scandium zinc phosphide ScZn₃P₃ in P6₃/mmc by r2SCAN shifted to the HSE06 gap → refractive index n (λ → ∞) 3.47, ε∞ 12.0, index of refraction at 589 nm 4.42, long-wavelength birefringence 0.018, birefringence at 589 nm 0.530, photon energy hν at the 1 per micron onset of direct absorption 1.46 eV
SrCrTiP₃O₁₂ in R3c by HSE06 → calculated Eg 3.91 eV
Co3Ni2Rh2 in C2/m by r2SCAN → Co 3d partial density of states at the Fermi level per eV per Co atom 0.89, Ni 3d partial density of states at the Fermi level per eV per Ni atom 0.75, Rh 4d partial density of states at the Fermi level per eV per Rh atom 0.56
Y-Zr-Rh compound Y₂ZrRh₃ in P3̄m1 by r2SCAN → N(EF) 0.58 per eV per atom
orthorhombic SmF₃, hole carriers by r2SCAN + spin-orbit coupling (remark: The holes are so heavy that they may hop rather than move in bands, which the calculation assumes) → thermopower at 900 K for a doping level of 1e+18 cm⁻³ 932 μV K⁻¹, thermopower at 900 K for a doping level of 1e+19 cm⁻³ 734 μV K⁻¹, thermopower at 900 K for a doping level of 1e+20 cm⁻³ 536 μV K⁻¹, thermopower at 900 K for a doping level of 1e+21 cm⁻³ 338 μV K⁻¹
Y-Ru compound Y₅Ru₃ in C2/m by r2SCAN → Y 4d partial density of states at the Fermi level per eV per Y atom 0.44, Ru 4d partial density of states at the Fermi level per eV per Ru atom 0.46
La₆SbSe₂S₃ in C2/m by r2SCAN+rVV10 → ratio of absorption cross-section to particle volume for a small sphere suspended in water at wavelengths of 400 to 700 nm 21 μm²/μm³, ratio of absorption cross-section to particle volume for a small sphere suspended in water at wavelengths of 700 to 1350 nm 21 μm²/μm³
barium calcium chromium nitride Ba₂CaCrN₄ in Pmmn by HSE06 → calculated minimum vertical gap between the valence and conduction bands 1.93 eV, calculated electronic band gap Eg with SOC included 1.80 eV
Ni₂Co₁₀Fe₃ThLa₂ in C2 by r2SCAN → enthalpy of formation -0.01 eV/atom
SrCa3V4O12 in Pm by r2SCAN+U → per-atom electron population of the occupied V(3d) states 3.0, centroid of the occupied V 3d PDOS (E_VBM = 0) -3.75 eV, per-atom electron population of the occupied O(2p) states 5.1, centroid of the occupied O 2p PDOS (E_VBM = 0) -3.67 eV
cesium lead gallium chloride CsPb₂GaCl₈ in P1̄ by r2SCAN+rVV10 → calculated Eg 3.63 eV
phenakite-type GaLiSiO₄ by r2SCAN → E_hull 0.0 meV per atom, cohesion energy 5.52 eV/atom, density 3.45 g/cm^3
calcium magnesium oxide Ca₃MgO₄ in P4/mmm, nitrogen dopant on an oxygen site (N(O)) (next to 6 Ca), site fraction 1/16 by B3LYP → calculated largest energy gap near the Fermi level 2.828 eV, calculated electronic gap between occupied and empty levels 2.322 eV, net μ_spin per cell 1 μ_B, highest spin moment of any atom 0.546 μ_B
Hf-Co-Au compound Hf₃Co₈Au in P3m1 by r2SCAN → size of the spin moment per hafnium atom with spin-orbit interaction included 0.29 μ_B, total spin moment (SOC included) 10.45 μB per formula unit
indium gallium aluminum oxide InGaAl₂O₆ in C2/c by r2SCAN → maximum polar-mode LO frequency ωLO 915 cm-1
CaSO4 in P6222 by r2SCAN → lattice vibrational free energy at 50 K 91 meV per atom, lattice vibrational free energy at 100 K 89 meV per atom, lattice vibrational free energy at 200 K 80 meV per atom, lattice vibrational free energy at 298 K 64 meV per atom, lattice vibrational free energy at 600 K -15 meV per atom, lattice vibrational free energy at 1000 K -171 meV per atom
Hf-Fe-Pd compound Hf₄Fe₃Pd in Pmmm by r2SCAN → avg. Bader vol. (Hf) 14.3 Å³, avg. Bader vol. (Fe) 17.6 Å³, avg. Bader vol. (Pd) 21.2 Å³
AuCa₂O₂Br(112̄0) surface in R3̄m, 3.8-Å-thick slab by WC → surface EA 1.29 eV
Ba2GaN in Pnma by HSE06 → calculated Eg 0.00 eV
Mn-Fe-Ni compound MnFe₂Ni in I4/mmm by r2SCAN-L (remark: doubtful: it includes the strain energy of another functional's geometry) → enthalpy of formation 0.12 eV/atom
RhSbP in P2₁/c, negative charge carriers (e⁻) by HSE06 + spin-orbit coupling → maximum PF/τ at 300 K 23 ×10¹⁰ W/(m K² s), maximum PF/τ at 600 K 62 ×10¹⁰ W/(m K² s), maximum PF/τ at 900 K 94 ×10¹⁰ W/(m K² s)
magnesium iron oxide Mg₅FeO₆ in C2/m by HSE06 → maximum magnitude of the atomic-sphere moment μ(Fe) 3.47 μ_B
Cu2ZnIn2S5 in Cm by HSE06 → enthalpy of formation -0.70 eV/atom
NiSrSiN in P4/nmm by PBEsol+DMFT → calculated Eg 0.00 eV